Zr6FeAu2 in P-62m was studied in DFT (r2SCAN), where its bulk modulus of elasticity equals 110 GPa.
Within DFT (r2SCAN), Rh₄VMg₃ in P4/mmm is found to have a bulk modulus of elasticity of 144 GPa.
Within DFT (r2SCAN), Ag₂Sc₃C in Cmmm is found to have a bulk modulus of elasticity of 88.7 GPa.
SnCoLa₄ in C2/m was studied in DFT (r2SCAN), where its bulk modulus of elasticity equals 39.4 GPa.
Within DFT (r2SCAN), Al₆Co₅Fe in Cmmm is found to have a bulk modulus of elasticity of 197 GPa.